First-principles data

Compound & Symmetry & Theory & Result \\
\hline
hexagonal YPdZn & P$\bar{6}$2m & r²SCAN & electrical resistivity of a square nanowire 8 nm wide at 300 K (r2SCAN, with any SOC correction) 42.9 μΩ-cm; electron Drude lifetime τ$_{D}$ at T = 300 K from r2SCAN, with spin–orbit correction if any 6.0 fs; ρ$_{ph}$(77 K) from Ziman's resistivity formula 11.36 μΩ-cm; plasma energy ħω_p calculated with r2SCAN, including any SOC shift 3.82 eV; temperature coefficient of the phonon-limited resistivity at 300 K (r2SCAN, with any spin-orbit correction) 0.346 % per K; resistivity anisotropy ρ$_{max}$/ρ$_{min}$ (r2SCAN, with any spin-orbit correction) 1.99 \\
antiperovskite La$_{3}$InO & - & r²SCAN & electrical resistivity of a square nanowire 8 nm wide at 300 K (r2SCAN, with any SOC correction) 40.0 μΩ-cm; electron Drude lifetime τ$_{D}$ at T = 300 K from r2SCAN, with spin–orbit correction if any 13.0 fs; electrical resistivity due to phonon scattering at 77 K in the Ziman approximation, using r2SCAN with any correction for spin-orbit interaction 4.82 μΩ-cm; plasma energy ħω_p calculated with r2SCAN, including any SOC shift 3.75 eV; relative temperature coefficient of the electron-phonon resistivity, d(ln ρ)/dT, at 300 K 0.359 % per K; resistivity anisotropy ρ$_{max}$/ρ$_{min}$ (r2SCAN, with any spin-orbit correction) 1.00 \\
monoclinic VB$_{3}$ & C2/m & r²SCAN & electrical resistivity of a square nanowire 8 nm wide at 300 K (r2SCAN, with any SOC correction) 32.0 μΩ-cm; electron Drude lifetime τ$_{D}$ at T = 300 K from r2SCAN, with spin–orbit correction if any 35.8 fs; electrical resistivity due to phonon scattering at 77 K in the Ziman approximation, using r2SCAN with any correction for spin-orbit interaction 0.36 μΩ-cm; plasma energy ħω_p calculated with r2SCAN, including any SOC shift 3.09 eV; temperature coefficient of the phonon-limited resistivity at 300 K (r2SCAN, with any spin-orbit correction) 0.574 % per K; resistivity anisotropy ρ$_{max}$/ρ$_{min}$ (r2SCAN, with any spin-orbit correction) 2.95 \\